Calculated properties

formula; symmetry; theory; result
CaYAgSe₃; Cmcm; r2SCAN meta-GGA; "unit cell volume (Z = 4) 590.2 Å³; volume per atom 24.59 Å³"
strontium metatantalate (SrTa₂O₆); C2/m; MACE-MPA-0+D3(BJ) (machine-learned potential); unit cell volume (Z = 2) 265.9 Å³
ordered Hf₀.₂₅Zr₀.₂₅Ti₀.₅Se₂; Pmm2; r2SCAN meta-GGA; "unit cell volume (12 atoms) 319.2 Å³; volume per atom 26.60 Å³"
Zn6IrPt; P4/mmm; DFT (PBEsol); "unit cell volume 109.0 Å³; number of formula units Z 1"
NiAgCuAl₅; P3m1; MACE-MPA-0 (machine-learned potential); unit cell volume (Z = 1) 122.7 Å³
germanium(II) oxide (GeO); R3; r2SCAN meta-GGA; "unit cell volume (hexagonal axes) 363.1 Å³; number of atoms in the cell 24"
BaSrPb₂O₆; I4̄2m; r2SCAN meta-GGA; "unit cell volume 305.2 Å³; number of formula units Z 2; volume per atom 15.26 Å³"
Li₂CdGeO₄; Pmn2₁; HSEsol; "unit cell volume 181.8 Å³; number of atoms in the cell 16"
(NH₄)₂B₄O₇·H₂O; C2; r2SCAN meta-GGA; "unit cell volume 900.5 Å³; number of atoms in the cell 96; volume per atom 9.380 Å³"
HfMnIrGe; F4̄3m; MS2; unit cell volume (16 atoms) 231.4 Å³
K₂ZnSn₂Se₆; P4/ncc; r2SCAN+rVV10; "unit cell volume 1299 Å³; number of atoms in the cell 44; volume per atom 29.52 Å³"
ordered SrMg₀.₅Cd₁.₅SbBi; Cm; PET-OMat-S (machine-learned potential); unit cell volume (20 atoms) 646.2 Å³
PbZrS₃; Pm3̄m; AFQMC; "unit cell volume 121.3 Å³; number of atoms in the cell 5"
BaBiF6; R-3m; r2SCAN meta-GGA; "unit cell volume (hexagonal axes, Z = 3) 393.1 Å³; volume per atom 16.38 Å³"
LiY2FeO6; P21/c; r2SCAN+rVV10; "unit cell volume 208.6 Å³; number of formula units Z 2"
Sc₅In₃; I4/mmm; MACE-MPA-0 (machine-learned potential); "unit cell volume 371.4 Å³; number of formula units Z 2"
barium tellurite (BaTeO₃); P4₁; r2SCAN meta-GGA; "unit cell volume 376.4 Å³; number of formula units Z 4"
NaBaOH; P4/nmm; r2SCAN meta-GGA; "unit cell volume 137.4 Å³; number of formula units Z 2"
GaAl₂AsSb₂; Imm2; MACE-MPA-0 (machine-learned potential); "unit cell volume 331.9 Å³; number of atoms in the cell 12"
Ta₃Mo₂; R3̄m; DFT (PBEsol); "unit cell volume (hexagonal axes, Z = 3) 248.8 Å³; volume per atom 16.59 Å³"
Na3AgMnO3; Cc; PBE+U; "unit cell volume 541.4 Å³; number of atoms in the cell 32"
fluorite TiO2; Fm-3m; PET-OMAD-S (machine-learned potential); unit cell volume (Z = 4) 109.0 Å³
ZrAl2Ga; I4/mmm; r2SCAN meta-GGA; unit cell volume (Z = 2) 139.5 Å³
molybdenum diphosphide (MoP₂); Fd3̄m; r2SCAN meta-GGA; unit cell volume (Z = 8) 1111 Å³